Calculated properties

orthorhombic CoPdPt2Ni4 [Pmmm, orthorhombic]
functional: SevenNet-l3i5 (machine-learned potential)
conventional cell volume (Z = 1): 101.6 Å³

trigonal Cd3STe2 [P-3m1, trigonal]
functional: vdW-DF-cx
conventional cell volume (6 atoms): 149.1 Å³
volume per atom: 24.85 Å³

monoclinic InAl3As3P [Cm, monoclinic]
functional: DFT (r2SCAN)
conventional cell volume: 375.6 Å³
number of atoms in the cell: 16

rhombohedral CdZnTe2 [R3m, rhombohedral]
functional: bond-order (force field)
conventional cell volume (hexagonal axes, 12 atoms): 368.1 Å³
volume per atom: 30.67 Å³

tetragonal MoAl3 [I4/mmm, tetragonal]
functional: MACE-MPA-0 (machine-learned potential)
conventional cell volume: 116.4 Å³
number of formula units Z: 2

TaMoO4 [P-1]
functional: DFT (r2SCAN)
conventional cell volume (12 atoms): 138.0 Å³
volume per atom: 11.50 Å³

tetragonal PtCu3 [I4/mmm, tetragonal]
functional: DFT (LDA)
conventional cell volume (Z = 4): 191.6 Å³

trigonal LiAg2 [P-3m1, trigonal]
functional: PET-OMAD-S (machine-learned potential)
conventional cell volume: 48.04 Å³
number of formula units Z: 1
volume per atom: 16.01 Å³

LuTiGe [P4/nmm]
functional: DFT (r2SCAN)
conventional cell volume (6 atoms): 119.8 Å³

monoclinic Ca3Zr4As3 [C2/m, monoclinic]
functional: DFT (r2SCAN)
conventional cell volume: 940.0 Å³
number of formula units Z: 4

orthorhombic InGaAl3P5 [Imm2, orthorhombic]
functional: r2SCAN+D4
conventional cell volume (20 atoms): 424.8 Å³

hexagonal-diamond Ge [P63/mmc]
functional: PET-OMat-S (machine-learned potential)
conventional cell volume: 95.85 Å³
number of atoms in the cell: 4

rhombohedral Ti3MoRe [R3m, rhombohedral]
functional: DFT (r2SCAN)
conventional cell volume (hexagonal axes, Z = 3): 237.3 Å³

BaYb3O4 [I4/mmm]
functional: DFT (r2SCAN)
conventional cell volume (16 atoms): 250.2 Å³
volume per atom: 15.64 Å³

trigonal SiS2 [P3_221, trigonal]
functional: DFT (PBEsol)
conventional cell volume (Z = 3): 188.9 Å³

fluorite MgF2 [Fm-3m]
functional: DFT (r2SCAN)
conventional cell volume (12 atoms): 119.2 Å³
volume per atom: 9.932 Å³